Computed values

Task: estimate the PBEsol+DMFT result for NiSi2P3 (#44) (+3% uniaxial strain along [001]).
Answer: coefficient of the T-linear term in the electronic heat capacity 3.642 mJ/(mol K²)

Task: estimate the PBEsol+DMFT result for Co3PtNi2 (P3m1).
Answer: coefficient of the T-linear term in the electronic heat capacity 97.20 mJ/(mol K²)

Task: estimate the PBEsol+DMFT result for V4Fe5Ga (#123).
Answer: coefficient of the T-linear term in the electronic heat capacity 82.12 mJ/(mol K²)

Task: estimate the r²SCAN+rVV10 result for Tl3In2Br6 (#12).
Answer: ΔE_hull 51 meV per atom, cohesive energy of the solid 2.80 eV/atom, density of states at the Fermi level 0.10 per eV per atom, bare electronic specific heat coefficient γ 2.5 mJ/(mol K²), density 6.15 g/cm3 and formation energy with SOC -0.816 eV/atom

Task: estimate the PBEsol+DMFT result for Cr3Au (#223).
Answer: coefficient of the T-linear term in the electronic heat capacity 16.040 mJ/(mol K²)

Q: What does r2SCAN give for Zr5S8 (#12)?
A: The ΔE_hull is 35 meV per atom, the cohesive energy of the solid is 5.83 eV/atom, the density of states at the Fermi level is 0.35 per eV per atom, the bare electronic specific heat coefficient γ is 10.7 mJ/(mol K²) and the density is 4.20 g/cm3.

Task: estimate the r2SCAN result for BaSrSi (#216).
Answer: lowest Γ-point phonon frequency excluding acoustic modes (imaginary reported as negative) 99.18 cm⁻¹, mean coefficient of linear thermal expansion at T = 300 K 14.35 ×10⁻⁶ K⁻¹, Grüneisen coefficient at a temperature of 300 K 1.141, heat capacity at constant pressure (300 K) 73.71 J/(mol K) and S at 298.15 K 131.40 J/(mol K)

Task: estimate the r2SCAN result for MgSi (#2).
Answer: ΔE_hull 148 meV per atom, cohesive energy of the solid 3.19 eV/atom, density of states at the Fermi level 0.24 per eV per atom, bare electronic specific heat coefficient γ 1.14 mJ/(mol K²) and density 2.32 g/cm3

Q: What does r²SCAN, harmonic, at constant volume give for Fe5CoGe2 (#224)?
A: The C_V(298 K) from r2SCAN harmonic phonons is 183.2 J/(mol K).

Q: What does r2SCAN give for SrCaMgSi2O7 (#4)?
A: The C_V at 50 K is 35 J/(mol K), the C_V at 100 K is 90 J/(mol K), the C_V at 200 K is 163 J/(mol K), the C_V at 298 K is 208 J/(mol K), the C_V at 600 K is 265 J/(mol K) and the C_V at 1000 K is 286 J/(mol K).

Q: What does r2SCAN give for CoPd5Se (P4/mmm)?
A: The ΔE_hull is 15 meV per atom, the cohesive energy of the solid is 4.08 eV/atom, the density of states at the Fermi level is 0.38 per eV per atom, the bare electronic specific heat coefficient γ is 6.30 mJ/(mol K²) and the density is 10.17 g/cm3.

Task: estimate the r2SCAN result for Sm3Os2O10 (#2).
Answer: ΔE_hull 3 meV per atom, density of states at the Fermi level 0.21 per eV per atom, bare electronic specific heat coefficient γ 7.3 mJ/(mol K²), density 8.87 g/cm3, μ_net without 4f moments 0.00 μB per formula unit and formation energy with SOC -2.491 eV/atom

Task: estimate the PET-OMAD-S (machine-learned potential) result for Rb2HgSnTe4 (#121).
Answer: lowest Γ-point phonon frequency excluding acoustic modes (imaginary reported as negative) 25.30 cm⁻¹, mean coefficient of linear thermal expansion at T = 300 K 33.63 ×10⁻⁶ K⁻¹, basal-plane linear expansion coefficient α_⊥ at 300 K 27.79 ×10⁻⁶ K⁻¹, linear expansion coefficient α_∥c at 300 K 45.30 ×10⁻⁶ K⁻¹, Grüneisen coefficient at a temperature of 300 K 1.369 and heat capacity at constant pressure (300 K) 204.32 J/(mol K)

Task: estimate the r2SCAN result for HfTi12Sn3 (#47).
Answer: ΔE_hull 49 meV per atom, cohesive energy of the solid 4.73 eV/atom, density of states at the Fermi level 0.74 per eV per atom, bare electronic specific heat coefficient γ 28.0 mJ/(mol K²), density 6.29 g/cm3 and formation energy with SOC -0.214 eV/atom

Task: estimate the r²SCAN+rVV10 result for amorphous Ge46Se49Te5 (remark: a learned potential made the glass).
Answer: S_vib at T = 300 K 4.88 k_B per atom and vibrational zero-point energy 26.0 meV per atom

Task: estimate the PBEsol+DMFT result for ZrNbN2 (P4/mmm) (+3.38% shear strain between [110] and [001]).
Answer: coefficient of the T-linear term in the electronic heat capacity 4.684 mJ/(mol K²)

Task: estimate the r2SCAN result for ScNiGaN (#129).
Answer: ΔE_hull 364 meV per atom, cohesive energy of the solid 5.00 eV/atom, density of states at the Fermi level 0.35 per eV per atom, bare electronic specific heat coefficient γ 3.28 mJ/(mol K²) and density 6.02 g/cm3

Task: estimate the r2SCAN result for MnSiON (#29).
Answer: ΔE_hull 548 meV per atom, cohesive energy of the solid 4.99 eV/atom, density of states at the Fermi level 0.03 per eV per atom, bare electronic specific heat coefficient γ 0.32 mJ/(mol K²) and density 4.19 g/cm3

Task: estimate the PBEsol+DMFT result for Li4Cd4TiAg (#83).
Answer: coefficient of the T-linear term in the electronic heat capacity 23.98 mJ/(mol K²)

Q: What does r2SCAN give for Zr3Co2Zn (#123)?
A: The ΔE_hull is 10 meV per atom, the cohesive energy of the solid is 4.98 eV/atom, the density of states at the Fermi level is 0.43 per eV per atom, the bare electronic specific heat coefficient γ is 6.06 mJ/(mol K²) and the density is 7.37 g/cm3.

In experiments on Te (trigonal, P3121), the standard entropy is 49.7 J/(mol K) (298 K).
Task: estimate the r²SCAN+rVV10 result for Te (#148).
Answer: phonon entropy at 50 K 10.9 J/(mol K), phonon entropy at 100 K 23.9 J/(mol K), phonon entropy at 200 K 39.8 J/(mol K), phonon entropy at 298 K 49.5 J/(mol K), phonon entropy at 600 K 66.8 J/(mol K) and phonon entropy at 1000 K 79.5 J/(mol K)

Q: What does r2SCAN give for AgIn with Zn on 5 of 10 In sites?
A: The reaction volume change ΔV/V_0 (elements → compound) is -5.19 %, the formation enthalpy is -0.00321 eV/atom and the energy above the convex hull of competing phases is 0.042 eV/atom.

Task: estimate the r2SCAN result for Ba4InSn3 (#25).
Answer: ΔE_hull 10 meV per atom, cohesive energy of the solid 3.33 eV/atom, density of states at the Fermi level 0.41 per eV per atom, bare electronic specific heat coefficient γ 7.68 mJ/(mol K²), density 5.22 g/cm3 and formation energy with SOC -0.790 eV/atom

Q: What does r2SCAN give for Zr5RhCu4 (#123)?
A: The ΔE_hull is 59 meV per atom, the cohesive energy of the solid is 5.20 eV/atom, the density of states at the Fermi level is 0.67 per eV per atom, the bare electronic specific heat coefficient γ is 15.8 mJ/(mol K²) and the density is 7.76 g/cm3.

Task: estimate the r²SCAN+rVV10 result for YAlTe2 (Pm).
Answer: C_V at 50 K 38.8 J/(mol K), C_V at 100 K 71.6 J/(mol K), C_V at 200 K 90.4 J/(mol K), C_V at 298 K 95.2 J/(mol K), C_V at 600 K 98.8 J/(mol K) and C_V at 1000 K 99.2 J/(mol K)

Task: estimate the r2SCAN result for Sc2GaAl (Pmma).
Answer: ΔE_hull 54 meV per atom, cohesive energy of the solid 4.17 eV/atom, density of states at the Fermi level 0.39 per eV per atom, bare electronic specific heat coefficient γ 3.72 mJ/(mol K²) and density 4.10 g/cm3

Task: estimate the r2SCAN result for La3Ga3Al2SnO14 (#150).
Answer: C_V at 50 K 80 J/(mol K), C_V at 100 K 191 J/(mol K), C_V at 200 K 343 J/(mol K), C_V at 298 K 430 J/(mol K), C_V at 600 K 527 J/(mol K) and C_V at 1000 K 557 J/(mol K)

Q: What does r2SCAN give for MgZr5In4 (#123)?
A: The ΔE_hull is 49 meV per atom, the cohesive energy of the solid is 4.30 eV/atom, the density of states at the Fermi level is 0.67 per eV per atom, the bare electronic specific heat coefficient γ is 15.8 mJ/(mol K²) and the density is 7.07 g/cm3.

Task: estimate the r²SCAN+U result for CoSc2TiO6 (#146).
Answer: phonon entropy at 50 K 5 J/(mol K), phonon entropy at 100 K 31 J/(mol K), phonon entropy at 200 K 103 J/(mol K), phonon entropy at 298 K 171 J/(mol K), phonon entropy at 600 K 321 J/(mol K) and phonon entropy at 1000 K 442 J/(mol K)

Q: What does PBEsol+DMFT give for TiNb2Mo3 (#65)?
A: The coefficient of the T-linear term in the electronic heat capacity is 17.304 mJ/(mol K²).

Task: estimate the r2SCAN result for Sc2HfCo (#63).
Answer: ΔE_hull 90 meV per atom, cohesive energy of the solid 4.90 eV/atom, density of states at the Fermi level 0.67 per eV per atom, bare electronic specific heat coefficient γ 6.36 mJ/(mol K²), density 6.85 g/cm3 and formation energy with SOC -0.119 eV/atom

Q: What does PBEsol+DMFT give for Co7Cu (Fm-3m)?
A: The coefficient of the T-linear term in the electronic heat capacity is 190.56 mJ/(mol K²).